Simulation summary

HgBr2 in P-3m1, sheet, 4 layers; PET-OMat-S+D3(BJ) (machine-learned potential); cleavage energy Ecl: 0.21 J m⁻²
AlIn2Se3 in P1, sheet, 2 layers; MACE-MPA-0+D3(BJ) (machine-learned potential); cleavage energy Ecl: 0.25 J m⁻²
zirconium disulfide in No. 166, freestanding sheet, 2 layers; HSE06+D3; cleavage energy Ecl: 0.23 J m⁻²
Mo5Se8Te2 in Cm, sheet, 1 layer; PET-MAD-S 1.6+D3(BJ) (machine-learned potential); cleavage energy Ecl: 0.44 J m⁻²
zinc tetracyanoborate in No. 164, freestanding sheet, 2 layers; rev-vdW-DF2; cleavage energy Ecl: 0.42 J m⁻²
TiSn2S6 in No. 148, freestanding sheet, 1 layer; HSE06+D3; cleavage energy Ecl: 0.22 J m⁻²
HfTiV2Se8 in No. 12, freestanding sheet, 1 layer; r²SCAN+D3(BJ); cleavage energy Ecl: 0.42 J m⁻²
WMoVSe6 in No. 8, freestanding sheet, 2 layers; rVV10; cleavage energy Ecl: 0.49 J m⁻²
PdSeICl in No. 2, freestanding sheet, 1 layer; r²SCAN+rVV10; cleavage energy Ecl: 0.27 J m⁻²
AsSeCl in No. 186, freestanding sheet, 2 layers; DFT-LDA; cleavage energy Ecl: 0.26 J m⁻²
Pt4S3Se5 in No. 6, freestanding sheet, 2 layers; r²SCAN+D3(BJ); cleavage energy Ecl: 0.46 J m⁻²
Ti2Pt3S5Se5 in No. 8, freestanding sheet, 1 layer; r²SCAN+D3(BJ); cleavage energy Ecl: 0.38 J m⁻²
W2S2SeTe in No. 8, freestanding sheet, 1 layer; PET-OMat-S+D3(BJ) (machine-learned potential); cleavage energy Ecl: 0.51 J m⁻²
Bi2S2Te in R3m, sheet, 2 layers; HSE06+D3; cleavage energy Ecl: 0.29 J m⁻²
BaBi2F12 in No. 2, freestanding sheet, 2 layers; SevenNet-l3i5+D3(BJ) (machine-learned potential); cleavage energy Ecl: 0.12 J m⁻²
Bi3Te4 in No. 166, freestanding sheet, 2 layers; rev-vdW-DF2; cleavage energy Ecl: 0.37 J m⁻²